{"compound": "Hf3Tl2O7", "space_group": "P21/m, no. 11", "method": "HSE06", "volume [Å³ per atom]": 17.4}
{"compound": "Cd2Mg2KAs3", "space_group": "R-3m, no. 166", "method": "r2SCAN", "density [g/cm³]": 4.34, "cohesive energy [eV/atom]": 2.48}
{"compound": "Li2O", "space_group": "Fm-3m, no. 225", "system": "-1.2% isotropic strain within the (111) plane", "method": "PBEsol", "lowest optical phonon at the zone centre (negative if imaginary) [cm⁻¹]": 445.2}
{"compound": "BeLiSb", "space_group": "P4/nmm, no. 129", "method": "PBEsol", "lowest optical phonon at the zone centre (negative if imaginary) [cm⁻¹]": 23.87}
{"compound": "L12 Rh3Nb", "method": "PBEsol", "rise of pressure for each kelvin at fixed volume and 300 K by PBEsol [MPa/K]": 6.29, "absolute value of the mean linear thermal expansion at 300 K by PBEsol [10⁻⁶/K]": 7.5}
{"compound": "Ba3V4O12", "space_group": "Cmm2", "method": "r²SCAN+U", "density [g/cm³]": 5.31, "energy above competing phases [meV/atom]": 178}
{"compound": "NaInO2", "space_group": "R-3m", "system": "+0.5% uniaxial strain along [0001]", "method": "PBE0@PBE", "calculated smallest direct gap [eV]": 4.258, "observed": "unstrained NaInO2 (R-3m): band gap 3.9 eV (powder)"}
{"compound": "rock-salt CaTe", "system": "-3% isotropic strain within the (111) plane", "method": "TPSS", "calculated smallest direct gap [eV]": 2.488}
{"compound": "GdCo2Ni4Si4", "space_group": "C2/m", "method": "r2SCAN", "bulk modulus [GPa]": 172}
{"compound": "Mo2Sc", "space_group": "Fd-3m, no. 227", "method": "r2SCAN", "resistivity at 300 K [μΩ cm]": 23.2}
{"compound": "α′-InAg3", "space_group": "Pm-3m, no. 221", "system": "-1.5% isotropic strain within the (001) plane", "method": "PBEsol", "density of states within about 0.2 eV of the Fermi level [states/eV per atom]": 0.290, "mean Fermi velocity [10⁵ m/s]": 11.92, "Drude plasma energy (mean over directions) [eV]": 8.466, "Drude plasma energy (in the basal plane) [eV]": 8.510, "Drude plasma energy (along c) [eV]": 8.378, "resistivity times mean free path, ρλ (mean over directions) [10⁻¹⁶ Ω m²]": 9.012}
{"compound": "Zn5Ni3Co2", "space_group": "P4/mmm, no. 123", "system": "double counting: fixed, kelvin: 600", "method": "PBEsol+DMFT at 600 K with a fixed double counting, paramagnetic", "mass enhancement by DMFT": 2.5, "electronic heat capacity coefficient γ by DMFT, per formula unit [mJ/(mol K²)]": 48.8, "paramagnet's largest lasting local moment along one axis by DMFT [μB]": 0.9, "largest instantaneous local moment along one axis by DMFT [μB]": 1.52}
{"compound": "PtRh3Y2Si4", "space_group": "P4/nmm, no. 129", "method": "r2SCAN", "net magnetic moment [μB per atom]": 0.00}
{"compound": "Hf3Lu2O9", "space_group": "P1, no. 1", "method": "PBE", "calculated least direct gap [eV]": 4.29}
{"compound": "HgRb2F4", "space_group": "I4/mmm, no. 139", "method": "r2SCAN", "electronic permittivity by r2SCAN": 2.38}
{"compound": "SnHgK2Se4", "space_group": "I-42m, no. 121", "method": "HSE06", "calculated least direct gap [eV]": 2.45, "density [g/cm³]": 5.00, "energy above competing phases [meV/atom]": 3, "observed": "SnHgK2Se4 (tetragonal): density 5.256 g/cm³ (calculated from X-ray cell)"}